First-principles data

At the PET-OMAD-S (machine-learned potential) level, orthorhombic GePd shows a unit cell volume of 126.5 Å³ and a number of atoms in the cell of 8. According to SevenNet-0 (machine-learned potential), Ti<sub>2</sub>Ta<sub>2</sub>Nb<sub>2</sub>C<sub>3</sub> (titanium tantalum niobium carbide) (C2/m, no. 12) has a unit cell volume (Z = 2) of 250.7 Å³. At the AM05 level, SrBaO<sub>4</sub> (strontium barium oxide) (C2/m, no. 12) shows a unit cell volume (12 atoms) of 181.1 Å³ and a volume per atom of 15.09 Å³. According to r2SCAN+D4, CHNCl4 (P-1) has a cell volume of 282.5 Å³ and a number of atoms in the cell of 14. According to PBE+D4, Na (Im-3m, no. 229) has a unit cell volume of 72.64 Å³ and a number of atoms in the cell of 2. According to HSE06+D3, B<sub>31</sub>BiN<sub>32</sub> (Imm2, no. 44) has a unit cell volume (128 atoms) of 1183 Å³ and a volume per atom of 9.240 Å³. At the r2SCAN+rVV10 level, BN (Immm, no. 71) shows a conventional cell volume (Z = 12) of 166.3 Å³. According to DFT (PBEsol), Cr<sub>3</sub>GeP (P-42<sub>1</sub>m, no. 113) has a cell volume V of 135.3 Å³ and a number of formula units Z of 2. According to r2SCAN+rVV10, TlBi (P4/mmm) has a cell volume of 61.84 Å³ and a number of formula units Z of 1. At the r2SCAN+rVV10 level, GePbSeTe (R3m, no. 160) shows a unit cell volume (hexagonal axes) of 679.0 Å³ and a number of atoms in the cell of 24. At the r2SCAN meta-GGA level, Rb<sub>2</sub>AgYF<sub>6</sub> (rubidium silver yttrium fluoride) (Fm-3m, no. 225) shows a volume of the unit cell (Z = 4) of 753.2 Å³ and a volume per atom of 18.83 Å³. At the r2SCAN+rVV10 level, VBi (Cmcm) shows a cell volume V of 182.5 Å³, a number of atoms in the cell of 8 and a volume per atom of 22.81 Å³.